Calculations on PbGe9 (R3m) with GFN1-xTB (tight binding) yield a volume of the unit cell (hexagonal axes, 30 atoms) of 775.9 Å³.